Calculated properties

HSE06+SOC predicts that β-SnS has a Seebeck tensor component S<sub>aa</sub> at 300 K without doping of 697 uV/K, a Seebeck tensor component S<sub>aa</sub> at 600 K without doping of 389 uV/K, a Seebeck tensor component S<sub>aa</sub> at 900 K without doping of 269 uV/K, an intrinsic Seebeck coefficient along the b axis at 300 K of -844 uV/K, an intrinsic Seebeck coefficient along the b axis at 600 K of -526 uV/K and an intrinsic Seebeck coefficient along the b axis at 900 K of -417 uV/K.

r2SCAN+SOC predicts that MgHfNi2Bi2 in I-42d (remark: The undoped crystal's own electrons and holes change the coefficient by 10 μV/K or more up to 10¹⁸ per cm³ at 300 K, up to 10¹⁹ at 600 K and up to 10²⁰ at 900 K, and the second set's often at heavier doping and lower temperature too. Those values hang on the gap, and on giving electrons and holes the same relaxation time. HSE06 gives these bands a gap of 0.26 eV) has a Seebeck tensor component S<sub>aa</sub> at 300 K without doping of -8 uV/K, a Seebeck tensor component S<sub>aa</sub> at 600 K without doping of -2 uV/K, a Seebeck tensor component S<sub>aa</sub> at 900 K without doping of -3 uV/K, an intrinsic c-axis thermopower at 300 K of 264 uV/K, an intrinsic c-axis thermopower at 600 K of 94 uV/K and an intrinsic c-axis thermopower at 900 K of 73 uV/K.

r2SCAN+SOC predicts that TlLuTe<sub>2</sub> in R-3m, no. 166 (remark: The undoped crystal's own electrons and holes change the coefficient by 10 μV/K or more up to 10¹⁸ per cm³ at 900 K, and the second set's often at heavier doping and lower temperature too. Those values hang on the gap, and on giving electrons and holes the same relaxation time. r2SCAN usually makes a gap too narrow. HSE06 gives these bands a gap of 0.79 eV) has a Seebeck tensor component S<sub>aa</sub> at 900 K without doping of -17 uV/K, an intrinsic c-axis thermopower at 600 K of 468 uV/K and an intrinsic c-axis thermopower at 900 K of 319 uV/K.

r2SCAN+SOC predicts that Nb<sub>3</sub>Cr<sub>3</sub>C in Fd-3m, no. 227 (remark: The undoped crystal's own electrons and holes change the coefficient by 10 μV/K or more up to 10²¹ per cm³ at 300 K, up to 10²¹ at 600 K and up to 10²¹ at 900 K, and the second set's often at heavier doping and lower temperature too. Those values, of which some even have their sign reversed, hang on the overlap, and on giving electrons and holes the same relaxation time. r2SCAN can close a real gap. HSE06 gives these bands no gap) has a thermopower S (undoped, T = 300 K) of -9 uV/K, a thermopower S (undoped, T = 600 K) of -17 uV/K and a thermopower S (undoped, T = 900 K) of -17 uV/K.

r2SCAN+SOC gives Ba<sub>3</sub>Sc<sub>2</sub>S<sub>6</sub> in I4/mmm, no. 139 a Seebeck tensor component S<sub>aa</sub> at 900 K without doping of 134 uV/K and an intrinsic c-axis thermopower at 900 K of -853 uV/K.

HSE06+SOC gives BiInSe<sub>2</sub> in R3m, no. 160 a thermopower S (undoped, T = 300 K) of -3 uV/K, a thermopower S (undoped, T = 600 K) of 22 uV/K and a thermopower S (undoped, T = 900 K) of 36 uV/K.

HSE06+SOC predicts that Rb2SnI6 in Fm-3m has a thermopower S (undoped, T = 300 K) of -505 uV/K, a thermopower S (undoped, T = 600 K) of -272 uV/K and a thermopower S (undoped, T = 900 K) of -202 uV/K.

r2SCAN+SOC predicts that TlP5 in Pmc21 (remark: The undoped crystal's own electrons and holes change the coefficient by 10 μV/K or more up to 10¹⁸ per cm³ at 900 K, and the second set's often at heavier doping and lower temperature too. Those values hang on the gap, and on giving electrons and holes the same relaxation time. r2SCAN usually makes a gap too narrow. HSE06 gives these bands a gap of 1.67 eV) has a thermopower S (undoped, T = 900 K) of -264 uV/K.